Calculated properties

## PtSi(101)/LaGaO3(001) stack
r2SCAN+rVV10 results
minimum atom–atom distance between film and substrate: 1.70 Å
interface dipole (ID): 0.65 eV

## IrSi(011)/hexagonal CdSe(10-10) stack
r2SCAN+rVV10 results
minimum atom–atom distance between film and substrate: 2.31 Å
interface dipole (ID): -0.311 eV

## Ti5Si4(001)/PbSe(100) stack
r2SCAN+rVV10 results
minimum atom–atom distance between film and substrate: 2.52 Å

## I-42d SiO2(110) on C2/c Ta2O5(111)
r2SCAN+rVV10 results
minimum atom–atom distance between film and substrate: 1.66 Å

## Pmmn TaNi3(010) on Fm-3m PbPo(111)
r2SCAN+rVV10 results
minimum atom–atom distance between film and substrate: 2.59 Å
interface dipole (ID): 1.35 eV

## R-3m RbNdSe2(10-14) on Pn-3m Cu2O(110)
r2SCAN+rVV10 results
minimum atom–atom distance between film and substrate: 2.21 Å
interface dipole (ID): -0.516 eV

## Er(0001)/Ba2ZrO4(001) stack
r2SCAN+rVV10 results
minimum atom–atom distance between film and substrate: 2.18 Å
interface dipole (ID): 3.07 eV

## P-3m1 Co2AlSi2(11-20) on Cmmm Ta5B6(010)
r2SCAN+rVV10 results
minimum atom–atom distance between film and substrate: 1.93 Å